tetragonal KNa₂PSe₄ (space group P4̄2₁c, No. 114) by DFT-HSE06 → computed minimum direct band gap 2.29 eV, computed electronic band gap Eg with SOC included 2.26 eV
hexagonal C₉H₁₅F₃O₃ (space group P6₃, No. 173) by DFT-HSE06 → computed minimum direct band gap 6.63 eV, computed electronic band gap Eg with SOC included 6.46 eV
Cs2NaAmI6 (space group Fm-3m) by DFT-HSE06 → computed minimum direct band gap 1.81 eV
In3GaTe4 (space group I-42m) by DFT-HSE06 → computed minimum direct band gap 0.13 eV, computed electronic band gap Eg with SOC included 0.13 eV, computed smallest same-k valence-to-conduction gap with SOC 0.13 eV
Ta2VF12 (space group P-1) by r²SCAN+U+rVV10 → computed minimum direct band gap 2.08 eV, computed electronic band gap Eg with SOC included 1.95 eV
AgRuSbO6 (space group C2/c) by DFT-HSE06 → computed minimum direct band gap 1.31 eV
triclinic C₂₂H₁₈Cl₂N₂Pd (space group P1̄, No. 2) by DFT-HSE06 → computed minimum direct band gap 3.89 eV, computed electronic band gap Eg with SOC included 3.85 eV
orthorhombic FrCeZnSe₃ (francium cerium zinc selenide) (space group Cmcm, No. 63) by DFT-HSE06 → computed minimum direct band gap 3.05 eV
Pb7O4(BO3)Br3 (space group C2/c) by HSEsol → computed minimum direct band gap 2.73 eV
tetragonal K₄UO₂(PO₄)₂ (space group P4₂/nmc, No. 137) by DFT-HSE06 → computed minimum direct band gap 4.15 eV, computed electronic band gap Eg with SOC included 3.97 eV, computed smallest same-k valence-to-conduction gap with SOC 3.97 eV
cubic Rb₂PbNpO₆ (rubidium lead neptunium oxide) (space group Fm3̄m, No. 225) by DFT-HSE06 → computed minimum direct band gap 2.45 eV
Ti6Ga2O (space group Fm-3m) by DFT-HSE06 → computed minimum direct band gap 0.37 eV
monoclinic RaBi₂O₄ (radium bismuth oxide) (space group C2/m, No. 12) by DFT-HSE06 → computed minimum direct band gap 3.70 eV, computed electronic band gap Eg with SOC included 3.53 eV, computed smallest same-k valence-to-conduction gap with SOC 3.55 eV
triclinic C₂₂H₁₆Cl₂CuN₈O₈ (space group P1̄, No. 2) by DFT-HSE06 → computed minimum direct band gap 3.31 eV
MnScInF6 (space group P312) by DFT-HSE06 → computed minimum direct band gap 5.14 eV
orthorhombic Na₂PdSeS (space group Cmc2₁, No. 36) by DFT-r2SCAN → computed minimum direct band gap 1.51 eV
calcium ferrite-type strontium scandate by DFT-HSE06 → computed minimum direct band gap 5.15 eV
tetragonal KLiPa₂S₅ (potassium lithium protactinium sulfide) (space group I4/mcm, No. 140) by DFT-HSE06 → computed minimum direct band gap 0.83 eV
SrMg2P2 (space group P-3m1) by DFT-HSE06 → computed minimum direct band gap 2.99 eV, theoretical density 2.85 g cm⁻³, signed distance to the hull of all other phases (positive above) -123 meV/atom
C9H16N2O7S (space group P21) by DFT-HSE06 → computed minimum direct band gap 5.09 eV, computed electronic band gap Eg with SOC included 4.92 eV
tetragonal VFeRuAl intermetallic (space group P4/nmm, No. 129) by DFT-HSE06 → computed minimum direct band gap 0.44 eV, computed electronic band gap Eg with SOC included 0.41 eV
orthorhombic RbKAs₂P (space group Fmmm, No. 69) by DFT-HSE06 → computed minimum direct band gap 0.98 eV, computed electronic band gap Eg with SOC included 0.98 eV
sulvanite-type copper vanadium selenide by DFT-HSE06 → computed minimum direct band gap 2.01 eV, computed electronic band gap Eg with SOC included 1.71 eV
triclinic tribarium tungstate (Ba₃WO₆) (space group P1, No. 1) by DFT-HSE06 → computed minimum direct band gap 4.36 eV, computed electronic band gap Eg with SOC included 4.33 eV, computed smallest same-k valence-to-conduction gap with SOC 4.33 eV